Calculated properties

Compound  Space group  System  Functional  Remark  Result  lab value
VK₂Br₆  -  (111) film, thickness t ≈ 12 Å (ordered-cell indices), Ag substitution at the outermost K sites  PBEsol+DMFT  -  γ 112.86 mJ/(mol K²)  -
Co5PdNi6  Cmmm  -  PBEsol+DMFT  -  γ 307.2 mJ/(mol K²)  -
Rh₄PtIr₃  R-3m  -  PBEsol+DMFT  -  γ 26.440 mJ/(mol K²)  -
Mg2SSe  I-42d  -  r2SCAN  -  softest optical mode frequency at q = 0 (negative if unstable) 97.45 cm-1; coefficient of linear expansion at room temperature averaged over the three principal axes 5.362 ×10⁻⁶ K⁻¹; Grüneisen constant γ at room temperature 0.584; constant-pressure heat capacity (Cp) at room temperature 89.72 J/(mol K); S(298.15 K) 114.00 J/(mol K)  -
Sn₂In₃Mg₃  Pmmm  -  r2SCAN  -  energy above the convex hull 83 meV atom⁻¹; cohesive energy E_c 2.42 eV per atom; Fermi-level density of states 0.38 per eV per atom; unenhanced Sommerfeld coefficient γ 7.28 mJ/(mol K²); crystal density 5.67 g/cm3; heat of formation with spin-orbit effects included -0.063 eV per atom  -
CuAu3  P4/mmm  -  r2SCAN  -  energy above the convex hull 1 meV atom⁻¹; cohesive energy E_c 3.57 eV per atom; Fermi-level density of states 0.28 per eV per atom; unenhanced Sommerfeld coefficient γ 2.64 mJ/(mol K²); crystal density 16.93 g/cm3; heat of formation with spin-orbit effects included -0.038 eV per atom  CuAu3 (phase not stated): formation enthalpy = -0.0417 eV/atom (298 K)
CaBe2Ge2-type Ni₂NdAs₂  -  -  r2SCAN  -  energy above the convex hull 0.0 meV atom⁻¹; Fermi-level density of states 0.34 per eV per atom; unenhanced Sommerfeld coefficient γ 4.00 mJ/(mol K²); crystal density 8.27 g/cm3  -
NiPd4Pt  C2/m  -  r2SCAN  -  energy above the convex hull 19 meV atom⁻¹; cohesive energy E_c 4.49 eV per atom; Fermi-level density of states 1.01 per eV per atom; unenhanced Sommerfeld coefficient γ 14.22 mJ/(mol K²); crystal density 12.98 g/cm3; heat of formation with spin-orbit effects included -0.028 eV per atom  -
Ni5InSe8  F-43m  -  r2SCAN  -  energy above the convex hull 58 meV atom⁻¹; cohesive energy E_c 3.64 eV per atom; Fermi-level density of states 0.37 per eV per atom; unenhanced Sommerfeld coefficient γ 12.2 mJ/(mol K²); crystal density 6.26 g/cm3  -
Ba₃Te₂O₉  R-3c  -  r2SCAN  -  vibrational entropy at 50 K 43 J/(mol K); vibrational entropy at 100 K 116 J/(mol K); vibrational entropy at 200 K 244 J/(mol K); vibrational entropy at 298 K 344 J/(mol K); vibrational entropy at 600 K 559 J/(mol K); vibrational entropy at 1000 K 729 J/(mol K)  -
CoPtO₂ delafossite  -  -  PET-OMAD-S (machine-learned potential)  -  softest optical mode frequency at q = 0 (negative if unstable) 156.6 cm-1; coefficient of linear expansion at room temperature averaged over the three principal axes 5.116 ×10⁻⁶ K⁻¹; linear thermal expansion coefficient perpendicular to the c axis at room temperature 5.402 ×10⁻⁶ K⁻¹; linear thermal expansivity along c at room temperature 4.544 ×10⁻⁶ K⁻¹; Grüneisen constant γ at room temperature 1.317; constant-pressure heat capacity (Cp) at room temperature 70.80 J/(mol K)  -
Ga₅Zn₂La  Immm  -  r2SCAN  -  energy above the convex hull 115 meV atom⁻¹; cohesive energy E_c 2.90 eV per atom; Fermi-level density of states 0.30 per eV per atom; unenhanced Sommerfeld coefficient γ 5.60 mJ/(mol K²); crystal density 6.74 g/cm3  -
ordered Zr₀.₅Ti₀.₅Co  Fm-3m  -  r2SCAN  -  energy above the convex hull 40 meV atom⁻¹; cohesive energy E_c 5.28 eV per atom; Fermi-level density of states 0.54 per eV per atom; unenhanced Sommerfeld coefficient γ 2.54 mJ/(mol K²); crystal density 7.11 g/cm3  -
Sn₂InNi₄Sb  Pmm2  -  PBEsol+DMFT  -  γ 12.408 mJ/(mol K²)  -
Ga₃Rh₄ScLa₂  P-4m2  -  r2SCAN  -  energy above the convex hull 48 meV atom⁻¹; cohesive energy E_c 5.11 eV per atom; Fermi-level density of states 0.63 per eV per atom; unenhanced Sommerfeld coefficient γ 14.8 mJ/(mol K²); crystal density 8.06 g/cm3  -
Cu3Sn with Zn on 9 of 30 Cu sites  -  -  r2SCAN  it fails the test of stability  relative formation volume -5.65 %; formation enthalpy 0.0330 eV/atom; energy relative to competing phases 0.1076 eV/atom  -